{"formula": "K2BiAuO4", "sg": "P-1", "xc": "DFT (r2SCAN)", "calculated direct band gap [eV]": 2.19}